First-principles data

CuY₂Si [P2₁/m] / r2SCAN / electrons per atom (filled shells, Y 4d) 2.1 / band centre from the Fermi level (filled shells, Y 4d) -1.89 eV / electrons per atom (filled shells, Cu 3d) 9.7 / band centre from the Fermi level (filled shells, Cu 3d) -3.39 eV / electrons per atom (filled shells, Si 3p) 3.4 / band centre from the Fermi level (filled shells, Si 3p) -2.37 eV
HfAu4Ga [Cmmm] / r2SCAN / volume 17.6 Å³ per atom